{"formula": "Ta2O5", "sg": "Pmmn, no. 59", "xc": "PET-OMAD-S (machine-learned potential)", "volume of the conventional unit cell (Z = 2) [Å³]": 192.9}
{"formula": "NaCa11Mg32Rh16", "sg": "P4mm", "xc": "r²SCAN", "volume of the conventional unit cell (Z = 1) [Å³]": 1184}
{"formula": "RuScLa2O6", "sg": "P4/mmm, no. 123", "xc": "SevenNet-l3i5 (machine-learned potential)", "volume of the conventional unit cell (Z = 1) [Å³]": 131.1, "volume per atom [Å³]": 13.11}
{"formula": "Ti3Pr2O8Br2", "sg": "Pbcn, no. 60", "xc": "r²SCAN", "volume of the conventional unit cell [Å³]": 914.4, "number of atoms in the cell": 60}
{"formula": "C16H11N4O3Re", "sg": "P-1, no. 2", "xc": "r2SCAN+rVV10", "volume of the conventional unit cell (Z = 2) [Å³]": 731.5, "volume per atom [Å³]": 10.45}
{"formula": "NiTi6N7", "sg": "I4/mmm", "xc": "r²SCAN", "volume of the conventional unit cell [Å³]": 263.2, "number of formula units Z": 2}
{"formula": "SnLa2PbO6", "sg": "R3, no. 146", "xc": "MACE-MPA-0 (machine-learned potential)", "volume of the conventional unit cell (hexagonal axes, Z = 3) [Å³]": 501.2, "volume per atom [Å³]": 16.71}
{"formula": "Zr2Hf2SiC2", "sg": "Cmcm, no. 63", "xc": "vdW-DF3-opt2", "volume of the conventional unit cell [Å³]": 436.8, "number of formula units Z": 4}
{"formula": "Ag2BaSe2", "sg": "I4_1/amd, no. 141", "xc": "r²SCAN", "volume of the conventional unit cell [Å³]": 593.6, "number of formula units Z": 4}
{"formula": "Ta5Ru6Sn", "sg": "P2/m", "xc": "r²SCAN", "volume of the conventional unit cell [Å³]": 189.6, "number of formula units Z": 1}
{"formula": "PdMoNbTa", "sg": "F-43m, no. 216", "xc": "r²SCAN", "volume of the conventional unit cell (Z = 4) [Å³]": 266.0, "volume per atom [Å³]": 16.62}
{"formula": "CdCu4Pd15", "sg": "P4/mmm, no. 123", "xc": "r2SCANh", "volume of the conventional unit cell [Å³]": 289.4, "number of formula units Z": 1}